{"compound": "BaAg₂S₂", "space_group": "P-3m1", "system": "F at the S position, optimal growth conditions for forming the defect", "method": "r²SCAN with HSE06 band edges", "remark": "further charges may be stable", "formation energy with Fermi level in mid gap [eV]": 1.10}
{"compound": "chalcopyrite CuAlSe2", "space_group": "I-42d", "system": "Cu vacancy, in the growth that favours it most", "method": "r²SCAN with HSE06 band edges", "formation energy with Fermi level in mid gap [eV]": -0.51}
{"compound": "lithium hexafluorohafnate", "space_group": "P-31m", "system": "S at the F position, optimal growth conditions for forming the defect", "method": "r²SCAN with HSE06 band edges", "remark": "further charges may be stable", "formation energy with Fermi level in mid gap [eV]": 2.96}
{"compound": "Sr₂BN₂F", "space_group": "Pnma", "system": "Tb at the Sr position, 4c position, (x, y, z) = (0.03, 0.25, 0.16), growth chemical potentials minimizing the defect's E_form", "method": "r²SCAN with HSE06 band edges", "formation energy with Fermi level in mid gap [eV]": -0.16}
{"compound": "ordered Cd₀.₂Zn₀.₈Se", "space_group": "R3m", "system": "Al at the Zn position, 3a site at x = 0, y = 0, z = 0.2, growth conditions giving the lowest defect formation energy", "method": "r²SCAN with HSE06 band edges", "formation energy with Fermi level in mid gap [eV]": -0.22}
{"compound": "Cu3GaAl2Se6", "space_group": "C2", "system": "Si on Al's site, site 2a at 0 0.5 0, in the growth that favours it most", "method": "r²SCAN with HSE06 band edges", "remark": "further charges may be stable", "formation energy with Fermi level in mid gap [eV]": 0.67}
{"compound": "ordered ZnSe₀.₇₅S₀.₂₅", "space_group": "P-43m", "system": "Se vacancy, optimal growth conditions for forming the defect", "method": "r²SCAN with HSE06 band edges", "remark": "further charges may be stable", "formation energy with Fermi level in mid gap [eV]": 2.03}
{"compound": "Ba₂AgSb", "space_group": "Fm-3m", "system": "H interstitial, optimal growth conditions for forming the defect", "method": "r²SCAN+rVV10 with HSE06 band edges", "formation energy with Fermi level in mid gap [eV]": 1.15}